orthorhombic La$_{3}$YO$_{6}$ (#73) by r²SCAN+U, at the ground state's structure → estimated E$_{C}$ − E_5d(Ce³⁺) 0.33 eV